{"compound": "Al2CuLa", "space_group": "No. 63", "method": "r2SCAN", "ρλ along the worst axis [×10⁻¹⁶ Ω m²]": 32.1}
{"compound": "Ga7Au2Ca3", "space_group": "No. 166", "method": "r2SCAN", "interband contribution to ε_2 at 3 eV": 12, "interband contribution to ε_2 at 5 eV": 5.5}
{"compound": "V8C7", "space_group": "P4332", "method": "r2SCAN", "V 3d orbital occupancy per atom": 3.8, "E_F-referenced center of mass of the occupied V 3d partial DOS [eV]": -3.49, "C 2p orbital occupancy per atom": 3.3, "E_F-referenced center of mass of the occupied C 2p partial DOS [eV]": -4.68}
{"compound": "TiAl3-type Pd3In", "space_group": "I4/mmm", "system": "+1.5% uniaxial strain along [110]", "method": "r2SCAN", "lowest q = 0 optical phonon frequency ν_opt (minus sign if imaginary) [cm^-1]": 131.6}
{"compound": "Os4Tm5Ge10", "space_group": "No. 127", "method": "r2SCAN", "Tm 5d orbital occupancy per atom": 2.1, "E_F-referenced center of mass of the occupied Tm 5d partial DOS [eV]": -2.96, "Os 5d orbital occupancy per atom": 7.2, "E_F-referenced center of mass of the occupied Os 5d partial DOS [eV]": -2.65, "Ge 4s orbital occupancy per atom": 1.4, "E_F-referenced center of mass of the occupied Ge 4s partial DOS [eV]": -8.98}
{"compound": "Ga2Cu2La", "space_group": "No. 129", "method": "r2SCAN", "EFG tensor eigenvalue V_zz for La [×10²¹ V/m²]": 5.62, "asymmetry parameter of the electric field gradient at La": 0.00, "magnitude of e²qQ/h at the La site [MHz]": 28.0, "highest NQR transition frequency for La [MHz]": 6.00}
{"compound": "TeAsCl", "space_group": "P63mc", "method": "r2SCAN", "remark": "doubtful: it includes the strain energy of another functional's geometry", "formation enthalpy [eV/atom]": -0.36}
{"compound": "BeTi", "space_group": "No. 221", "method": "r2SCAN + SOC", "remark": "The undoped crystal's own electrons and holes change the coefficient by 10 μV/K or more up to 10²¹ per cm³ at 300 K, up to 10²¹ at 600 K and up to 10²¹ at 900 K, and the second set's often at heavier doping and lower temperature too. Those values hang on the overlap, and on giving electrons and holes the same relaxation time. HSE06 gives these bands no gap", "thermoelectric power of the undoped crystal at room temperature with density-of-states scattering [uV/K]": -12, "thermoelectric power of the undoped crystal at 600 K with density-of-states scattering [uV/K]": -13, "thermoelectric power of the undoped crystal at 900 K with density-of-states scattering [uV/K]": -8}